Calculated properties

| Formula | Symmetry | experiment | Method | Result |
|---|---|---|---|---|
| monoclinic BaBr2Cl | #12 | - | r2SCAN+rVV10 | total magnetic moment per atom 0.00 Bohr magnetons per atom |
| tetragonal CoNi4Ga6 | #123 | - | r2SCAN | calculated density 8.49 g/cc; atomization energy per atom 3.98 eV per atom; DOS at the Fermi level 0.52 per eV per atom |
| monoclinic PbGeS3 | #4 | PbGeS3 (monoclinic, P21/c): band gap 2.57 eV | DD-r2SCANH with spin-orbit coupling | theoretical band-gap energy 2.91 eV |
| monoclinic KNa7Be4I16 | #6 | - | r2SCAN | volume 37.3 A^3/atom |
| orthorhombic K2HgTiO4 | #38 | - | r2SCAN | volume 16.1 A^3/atom |
| tetragonal NaTlSe2 | #140 | - | a calculation of effective masses (r2SCAN on HSE06+D3's structure, without spin-orbit coupling) | smallest principal effective mass of holes 0.78 mₑ; effective hole mass mh* along the direction of largest mass 2.81 mₑ; splitting between the top two valence bands at the VBM 0.52 eV; closest approach in energy of the next band to the lowest conduction band in the vicinity of the CBM 1.18 eV; smallest energy separation to the next band among states near the valence band maximum 0.35 eV; larger of the average electron and hole effective masses in r2SCAN 1.02 mₑ |
| CuGaTe2 | Pna21 | CuGaTe2 (chalcopyrite, I-42d): band gap 1.23 eV | HSE06 | theoretical minimum direct band gap 1.39 eV |
| monoclinic Pd3SeS3Cl2 | #8 | - | r2SCAN+rVV10 | enthalpy of formation -0.45 eV per atom |